DFT results

Q: What does r2SCAN+rVV10 give for In2(SO4)3·5H2O (P-1)?
A: The cell volume V (Z = 2) is 673.3 Å³.

Task: estimate the r2SCAN+D3 result for K3 S4 Sb1 (Cmc21).
Answer: volume of the conventional unit cell (Z = 4) 906.2 Å³

Q: What does hybrid DFT (HSE06) give for Hg1 In1 N1 O1 (Pmc21)?
A: The unit cell volume (Z = 2) is 133.2 Å³.

Task: estimate the MACE-MPA-0 (machine-learned potential) result for C2 La1 N1 Sc2 (P-3m1).
Answer: conventional cell volume 85.99 Å³ and number of atoms in the cell 6

Q: What does DFT (PBEsol) give for face-centered cubic Au?
A: The unit cell volume (4 atoms) is 67.81 Å³ and the volume per atom is 16.95 Å³.

Q: What does DFT (r2SCAN) give for CdZnS2 (cadmium zinc sulfide) (Pna21)?
A: The unit-cell volume is 356.6 Å³, the number of formula units Z is 4 and the volume per atom is 22.29 Å³.

Q: What does SevenNet-0+D3(BJ) (machine-learned potential) give for GeO2 (I4/m)?
A: The cell volume V is 281.2 Å³ and the number of atoms in the cell is 24.

Task: estimate the DFT (r2SCAN) result for Ni4Pd5 intermetallic (Immm).
Answer: unit-cell volume 238.9 Å³, number of atoms in the cell 18 and volume per atom 13.27 Å³

Q: What does DFT (r2SCAN) give for AuGaSe2 (gold gallium selenide) (I-42d)?
A: The unit cell volume (Z = 4) is 392.6 Å³.

Task: estimate the rVV10 result for C3H5AuClN (P21/m).
Answer: cell volume (Z = 2) 266.9 Å³

Task: estimate the PET-OMat-S (machine-learned potential) result for Sc5Ru4Rh intermetallic (P4/mmm).
Answer: conventional cell volume (10 atoms) 166.0 Å³

Task: estimate the DFT (PBEsol) result for Pb3Se2Te (P2/m).
Answer: cell volume (12 atoms) 361.2 Å³ and volume per atom 30.10 Å³

Task: estimate the DFT (r2SCAN) result for Ge1 N2 O1 Si1 (Cm).
Answer: volume of the unit cell (Z = 4) 254.4 Å³ and volume per atom 12.72 Å³

Q: What does MS2 give for CsErZnSe3 (cesium erbium zinc selenide) (Cmcm)?
A: The volume of the conventional unit cell is 711.8 Å³ and the number of formula units Z is 4.

Q: What does r2SCAN+D3(BJ)-ATM give for F1 La1 Se1 (Cmcm)?
A: The cell volume V is 316.6 Å³ and the number of atoms in the cell is 12.

Q: What does r2SCAN+rVV10 give for ordered Rb1.5K0.5Se (P21/m)?
A: The volume of the unit cell (12 atoms) is 437.0 Å³ and the volume per atom is 36.42 Å³.